DFT results

Crystal; Space group; Case; Theory; Remark; Result
Th3P4-type La3Te4; -; I on the Te site, 1 out of 16; AM05; doubtful: it includes the strain energy of another functional's geometry; substitution energy 0.62 eV
La6Bi3SbAs2; C2/m; -; r2SCAN+rVV10; -; density of states at the Fermi level with spin-orbit coupling 0.14 per eV per atom
Bi3SbTe6; R-3m; I on Te's site, site 3a at 0 0 0; DFT-HSE06; further charges may be stable; (+1/0) donor level below the conduction band 0.00 eV
tetragonal V2CrIr2CuAl2; P-4m2; -; DFT-r2SCAN; metallic, and in good metals electrons carry most of the heat; "K/μ 1.95; vl 5.71 km s⁻¹; transverse sound velocity 3.15 km s⁻¹; average elastic wave velocity vm 3.51 km s⁻¹; T_Debye 441 K; minimum phonon thermal conductivity 1.2 W m⁻¹ K⁻¹"
rhombohedral Ca2Pd3Ge; R-3m; -; DFT-r2SCAN; -; "mean Ca Bader volume 13.5 Å3; mean Pd Bader volume 21.9 Å3; mean Ge Bader volume 19.5 Å3"
monoclinic Rb2(OH)Br; P2_1/m; -; r2SCAN+rVV10; -; "electron DOS effective mass 0.40 mₑ; electron effective density of states (Nc) at 300 K 6.3e+18 cm^-3; energy difference between the first and second conduction bands 1.49 eV; mh* 15 mₑ; hole DOS effective mass 29 mₑ; effective density of states in the valence band at 300 K 3.8e+21 cm^-3"
tetragonal Cs2MgI4; I4/mmm; -; DFT-HSE06; -; calculated E_gap 3.55 eV
amorphous Zn55Sn21Ga13Al11 oxide; -; -; DFT-r2SCAN; a learned potential made the glass; total dielectric constant (electronic + ionic) 13.309
SrLaPt; Pmmn; -; r2SCAN+rVV10; -; (ρλ)_max (worst transport axis) 31.2 ×10⁻¹⁶ Ω m²
cubic Cs2SrPuO6; Fm-3m; -; r2SCAN shifted to the HSE06 gap; -; "direct absorption coefficient at 589 nm 0.00 per μm; ideal PCE at 0.5 μm absorber thickness (direct transitions only) 5.8 %"
tetragonal V3NiRu4; I4/mmm; -; DFT-r2SCAN; -; "second-order elastic constant C11 437 GPa; second-order elastic constant C12 167 GPa; second-order elastic constant C13 199 GPa; second-order elastic constant C33 372 GPa; second-order elastic constant C44 124 GPa; second-order elastic constant C66 95.8 GPa"
ScTiAl2; P4/mmm; -; DFT-r2SCAN; -; "average Sc Bader charge 1.19 e; average Ti Bader charge 0.81 e; average Al Bader charge -1.00 e"
orthorhombic Hf3CuC; Cmcm; (110) face, 6.3 Å thin film; HSE12; doubtful: it includes the strain energy of another functional's geometry; surface formation energy 2.44 J/m²
trigonal MgZn2N2; P-3m1; -; HSE06 with spin–orbit coupling; -; Seebeck coefficient S of the undoped material at 900 K -601 uV/K
hexagonal Zr7Rh3; P6_3mc; -; DFT-r2SCAN; -; "Zr 4d partial density of states at the Fermi level per eV per Zr atom 1.00; Rh 4d partial density of states at the Fermi level per eV per Rh atom 0.28"
tetragonal MgZnSnSe4; I-4; -; r2SCAN+rVV10; -; "Zn–Se nearest-neighbor distance 2.46 Å; Sn–Se nearest-neighbor distance 2.54 Å; Mg–Se nearest-neighbor distance 2.58 Å"
tetragonal Mn2VAl; P4/mmm; -; DFT-r2SCAN; -; "(ρλ)_max (worst transport axis) 14.4 ×10⁻¹⁶ Ω m²; degree of spin polarization of the current 62 %"
monoclinic Ba4SiGeO4Se4; Pm; -; MACE-MPA-0 (machine-learned potential); without LO-TO splitting; ω_max(Γ) 862 1/cm
trigonal Zn2TeSe; P3m1; -; r2SCAN+rVV10; -; energy difference ΔE (non-polar reference minus polar structure) 224 meV per atom
cubic MgScAg2; Fm-3m; cell parameters taken from MgScCu2; DFT-PBEsol; -; "density of states within about 0.2 eV of the Fermi energy 0.547 states/eV per atom; Fermi-surface average of vF 5.789 10⁵ m/s; direction-averaged Drude plasma frequency 5.778 eV; ⟨ρλ⟩ (orientational average) 9.442 10⁻¹⁶ Ω m²"
orthorhombic KTaB2O6; Pmn2_1; hole-type charge carriers; r2SCAN with spin–orbit coupling; -; "thermopower at 600 K for a doping level of 1e+18 cm⁻³ 772 uV/K; thermopower at 600 K for a doping level of 1e+19 cm⁻³ 573 uV/K; thermopower at 600 K for a doping level of 1e+20 cm⁻³ 375 uV/K; thermopower at 600 K for a doping level of 1e+21 cm⁻³ 176 uV/K"
tetragonal TlAgHg2S4; I-42m; -; DFT-HSE06; -; "calculated minimum direct band gap 0.38 eV; calculated band gap with SOC 0.37 eV; calculated direct gap Eg,dir with spin-orbit coupling included 0.37 eV"
Pt3InGa2; P21/m; -; DFT-r2SCAN; -; "real permittivity ε′ at 633 nm -0.38; ε″(633 nm) 17"
monoclinic Na2Sc2TiS6; C2/m; -; DFT-r2SCAN; -; "formation energy relative to the convex hull 18 meV per atom; energy of cohesion 4.82 eV/atom; density 2.70 g cm⁻³"
monoclinic PdFe4; C2/m; -; DFT-r2SCAN; -; average Fe-site bond length (12 nearest neighbors) 2.649 Å
melt-quenched amorphous 58HfO2–33TiO2–9SiO2 (mol%); -; -; r2SCAN+rVV10; a learned potential made the glass; "density 7.044 g cm⁻³; Young's modulus 130.808 GPa; ⟨CN_cation⟩ 5.940; average bond distance 2.023 Å; formation energy per atom -3.512 eV/atom"
monoclinic BeZn3Te4; Pm; -; DFT-r2SCAN; -; total (electronic + ionic) dielectric constant 9.7
orthorhombic Be2PN3; Cmc2_1; hole-type charge carriers; r2SCAN with spin–orbit coupling; -; "thermopower at 300 K for a doping level of 1e+18 cm⁻³ 553 uV/K; thermopower at 300 K for a doping level of 1e+19 cm⁻³ 356 uV/K; thermopower at 300 K for a doping level of 1e+20 cm⁻³ 172 uV/K; thermopower at 300 K for a doping level of 1e+21 cm⁻³ 65 uV/K"
rhombohedral Al4Nb3C6; R-3m; neutral antisite Al on the Nb sublattice (site 1 of 2), 52 atoms/cell; DFT-HSE06; -; density of states within about 0.4 eV of the Fermi energy 0.160 states/eV per atom
PX-phase PbTiO3; -; vanadium on the Ti site, in the growth environment that most promotes this defect; r2SCAN with HSE06 band edges; -; "formation energy in the +1 charge state with the Fermi level at the valence band maximum -1.76 eV; formation energy in the 0 charge state with the Fermi level at the valence band maximum 0.36 eV; formation energy in the -1 charge state with the Fermi level at the valence band maximum 3.26 eV"
tetragonal KNaLaNbO5; P4/nmm; vacancy on the O sublattice, Wyckoff position 8j (0.02, 0.02, 0.68), chemical potential limit giving the lowest defect formation energy; r2SCAN with HSE06 band edges; further charges may be stable; "formation energy in the +2 charge state with the Fermi level at the valence band maximum -6.18 eV; formation energy in the +1 charge state with the Fermi level at the valence band maximum -2.73 eV; formation energy in the 0 charge state with the Fermi level at the valence band maximum 1.18 eV"
Fe3Pd4Cu; P4/mmm; -; DFT-r2SCAN; -; B0 177 GPa